Calculations on conduction-band electrons in cubic Cu3AsS4 (P-43m) with HSE06 with spin–orbit coupling yield a Seebeck coefficient α for a doping density of 1e+18/cm³ at 600 K of 47 μV/K, a Seebeck coefficient α for a doping density of 1e+19/cm³ at 600 K of 46 μV/K, a Seebeck coefficient α for a doping density of 1e+20/cm³ at 600 K of 38 μV/K and a Seebeck coefficient α for a doping density of 1e+21/cm³ at 600 K of -20 μV/K.
Calculations on hexagonal Sc3RhPdPtGa3 (P-6) with DFT (r2SCAN) (remark: metallic, and in good metals electrons carry most of the heat) yield a B/G ratio of 3.06, a longitudinal elastic wave velocity (v_l) of 4.69 km s⁻¹, a transverse sound velocity of 2.24 km s⁻¹, a mean sound speed of 2.52 km s⁻¹, a T_D of 292 K and a κ_ph,min of 0.77 W/(m·K).